With r²SCAN+U, we obtain for BaFe2(P2O7)2 (P-1) a field gradient Vzz (Ba) of 13.1 ×10²¹ V/m², a field gradient's asymmetry (Ba) of 0.66, a quadrupole coupling size (Ba) of 74.7 MHz, a highest NQR line (Ba) of 39.9 MHz, a field gradient Vzz (Fe) of -1.01 ×10²¹ V/m² and a field gradient's asymmetry (Fe) of 0.34.